Simulation summary

r2SCAN meta-GGA predicts that CrIn2GeO8 in No. 38 has a unit cell volume of 318.5 Å³ and a number of atoms in the cell of 24.
r2SCAN meta-GGA predicts that La4Ag3Cu in P4/mmm has a unit cell volume (8 atoms) of 214.5 Å³.
DFT (PBE) predicts that Ru5Ni in Pmn21 has a unit cell volume of 160.5 Å³ and a number of atoms in the cell of 12.
r2SCAN+D3(BJ) predicts that W2ReS6 (tungsten rhenium sulfide) in No. 8 has a unit cell volume of 322.0 Å³ and a number of atoms in the cell of 18.
MS2 predicts that MgCr2O4 in Fd-3m has a unit cell volume of 577.4 Å³ and a number of atoms in the cell of 56.
rigid-ion Morse (force field) predicts that CaSnO3 (calcium tin oxide) in No. 160 has a unit cell volume (hexagonal axes) of 194.5 Å³ and a number of formula units Z of 3.
r2SCAN meta-GGA gives SrGaGeH in P3m1 a unit cell volume of 76.68 Å³ and a number of atoms in the cell of 4.
DFT (PBEsol) predicts that Cu2SrBaS2F2 in No. 99 has a unit cell volume of 137.9 Å³ and a number of atoms in the cell of 8.
MACE-MPA-0 (machine-learned potential) gives Sn3SSe2 in P-3m1 a unit cell volume of 160.9 Å³ and a number of atoms in the cell of 6.
PET-OMat-S (machine-learned potential) predicts that Be2ZnCdSe4 (beryllium zinc cadmium selenide) in No. 82 has a unit cell volume (16 atoms) of 343.6 Å³.
r2SCAN meta-GGA gives Hf2SiN4 in No. 227 a unit cell volume (Z = 8) of 641.5 Å³.
SevenNet-0+D3(BJ) (machine-learned potential) gives Mg4SnZnO6 (magnesium tin zinc oxide) in No. 164 a unit cell volume of 124.7 Å³ and a number of formula units Z of 1.
DFT (PBEsol) gives YSc3O6 (yttrium scandium oxide) in No. 146 a unit cell volume (hexagonal axes, 30 atoms) of 363.0 Å³.
rVV10 gives alpha-GeTe in No. 160 a unit cell volume (hexagonal axes, 6 atoms) of 176.6 Å³.
HSE06 hybrid DFT predicts that ZnSeO3 in No. 61 has a unit cell volume (Z = 8) of 557.2 Å³.
revTPSS predicts that alpha-quartz SiO2 in P3221 has a unit cell volume (9 atoms) of 118.9 Å³ and a volume per atom of 13.21 Å³.